Computed values

At the r2SCAN meta-GGA level, magnesium ditantalate (P321, trigonal) (at a temperature of 300 K) shows a median mean free path of heat-carrying phonons of 77 nm, a median phonon group velocity (heat-carrying modes) of 3.2 km s⁻¹ and a median phonon lifetime (heat-carrying modes) of 20 ps.

According to r2SCAN meta-GGA, Ruddlesden-Popper dibarium stannate (I4/mmm, tetragonal) (at a temperature of 300 K) has a median mean free path of heat-carrying phonons of 44 nm, a median phonon group velocity (heat-carrying modes) of 2.7 km s⁻¹ and a median phonon lifetime (heat-carrying modes) of 14 ps.

According to r²SCAN+U, TiTaV2O6 (P1) (at 600 K) has a median mean free path of heat-carrying phonons of 36 nm, a median phonon group velocity (heat-carrying modes) of 3.3 km s⁻¹ and a median phonon lifetime (heat-carrying modes) of 8.8 ps.

According to r²SCAN+U, Rb2FeF5 (Pnma, orthorhombic) (at a temperature of 300 K) has a median mean free path of heat-carrying phonons of 6.4 nm, a median phonon group velocity (heat-carrying modes) of 1.9 km s⁻¹ and a median phonon lifetime (heat-carrying modes) of 3.0 ps.

At the r²SCAN+U level, CoGaAlO4 (P41, tetragonal) (at a temperature of 300 K) shows a median mean free path of heat-carrying phonons of 290 nm, a median phonon group velocity (heat-carrying modes) of 4.5 km s⁻¹ and a median phonon lifetime (heat-carrying modes) of 48 ps.

At the r2SCAN meta-GGA level, Sr2LaCu2GaO7 (Ima2, orthorhombic) (at a temperature of 600 K) shows a median mean free path of heat-carrying phonons of 5.1 nm, a median phonon group velocity (heat-carrying modes) of 2.6 km s⁻¹ and a median phonon lifetime (heat-carrying modes) of 2.3 ps.

According to r²SCAN+rVV10, Ca6Te5 (C2/m, monoclinic) (at a temperature of 600 K) has a median mean free path of heat-carrying phonons of 24 nm, a median phonon group velocity (heat-carrying modes) of 2.0 km s⁻¹ and a median phonon lifetime (heat-carrying modes) of 10 ps.

According to r²SCAN+rVV10, ordered CdTe0.5Se0.25S0.25 (I-42m, tetragonal) (at a temperature of 300 K) has a median mean free path of heat-carrying phonons of 98 nm, a median phonon group velocity (heat-carrying modes) of 1.7 km s⁻¹ and a median phonon lifetime (heat-carrying modes) of 59 ps.

At the r2SCAN meta-GGA level, Sr2LaSbO6 (P21/c, monoclinic) (at a temperature of 600 K) shows a median mean free path of heat-carrying phonons of 9.3 nm, a median phonon group velocity (heat-carrying modes) of 2.8 km s⁻¹ and a median phonon lifetime (heat-carrying modes) of 2.7 ps.

According to r²SCAN+rVV10, ordered AgGaTe1.5S0.5 (C2, monoclinic) (at a temperature of 300 K) has a median mean free path of heat-carrying phonons of 11 nm, a median phonon group velocity (heat-carrying modes) of 1.5 km s⁻¹ and a median phonon lifetime (heat-carrying modes) of 7.1 ps.

At the r²SCAN+rVV10 level, Cu2HgGeTeSe3 (Cm, monoclinic) (at a temperature of 300 K) shows a median mean free path of heat-carrying phonons of 49 nm, a median phonon group velocity (heat-carrying modes) of 1.7 km s⁻¹ and a median phonon lifetime (heat-carrying modes) of 25 ps.

According to r2SCAN meta-GGA, PbCuP2O7 (P21/c) (at 600 K) has a median mean free path of heat-carrying phonons of 5.4 nm, a median phonon group velocity (heat-carrying modes) of 1.8 km s⁻¹ and a median phonon lifetime (heat-carrying modes) of 3.1 ps.

According to r2SCAN meta-GGA, Nb2C (Pnma) (at 600 K) has a median mean free path of heat-carrying phonons of 67 nm, a median phonon group velocity (heat-carrying modes) of 2.6 km s⁻¹ and a median phonon lifetime (heat-carrying modes) of 25 ps.

According to r2SCAN meta-GGA, Li6MoN4 (P42/nmc) (at 300 K) has a median mean free path of heat-carrying phonons of 42 nm, a median phonon group velocity (heat-carrying modes) of 4.7 km s⁻¹ and a median phonon lifetime (heat-carrying modes) of 8.6 ps.

At the r2SCAN meta-GGA level, β-beryllium monoxide (at a temperature of 600 K) shows a median mean free path of heat-carrying phonons of 30 nm, a median phonon group velocity (heat-carrying modes) of 6.4 km s⁻¹ and a median phonon lifetime (heat-carrying modes) of 4.4 ps.

According to r²SCAN+U, Mg6MnVO8 (P4/mmm, tetragonal) (at a temperature of 600 K) has a median mean free path of heat-carrying phonons of 46 nm, a median phonon group velocity (heat-carrying modes) of 5.3 km s⁻¹ and a median phonon lifetime (heat-carrying modes) of 9.9 ps.